DFT results

[DFT (r2SCAN)] monoclinic Sc6CP2Se3 (C2/m): Sc–C nearest-neighbor distance = 2.30 angstrom, Sc–P nearest-neighbor distance = 2.59 angstrom, Sc–Se nearest-neighbor distance = 2.69 angstrom
[r2SCAN+rVV10] amorphous SiO2–MgO (64 mol% SiO2, 36 mol% MgO) (remark: a learned potential made the glass): density = 2.579 g cm⁻³, E-modulus = 82.231 GPa, average cation coordination number = 4.240, avg. bond length = 1.784 angstrom, energy of formation from the elements = -2.967 eV per atom
[DFT (r2SCAN)] orthorhombic SrCoN (Pnma): Co–N nearest-neighbor distance = 1.83 angstrom, Sr–N nearest-neighbor distance = 2.63 angstrom
[r2SCAN+U] NiAl3O6 (P1): shear modulus = 131.4 GPa, E-modulus = 333 GPa
[DFT (r2SCAN)] monoclinic Na3HoTm2S6 (C2/m): Tm–S nearest-neighbor distance = 2.71 angstrom, Ho–S nearest-neighbor distance = 2.73 angstrom, Na–S nearest-neighbor distance = 2.89 angstrom
[DFT (r2SCAN)] orthorhombic Ho2NiSi3 (Fmmm): mean formation energy of a set of vacancies = 2.32 eV
[hybrid DFT (HSE06)] monoclinic VNi (P2/m): ΔH_f = -0.09 eV per atom
[r2SCAN+rVV10] ML WSe2 supported on Pb(100): W_ad (unrelaxed) = 0.346 J/m², interlayer spacing at the contact = 3.429 angstrom, work function Φ of the contact = 3.982 eV, sheet-induced vacuum level shift = 0.168 eV